Calculated properties

Be2MgSe3 (Cc, No. 9), temperature: 300 K
functional: r²SCAN
frequency ω at which the normalized cumulative κL reaches 50%: 57 1/cm
frequency ω at which the normalized cumulative κL reaches 90%: 145 1/cm

Zn2AuSc3 (P4/mmm, No. 123)
functional: r²SCAN
PDOS(EF) of scandium 3d orbitals per eV per atom of Sc: 0.98
PDOS(EF) of gold 5d orbitals per eV per atom of Au: 0.077
PDOS(EF) of zinc 3d orbitals per eV per atom of Zn: 0.018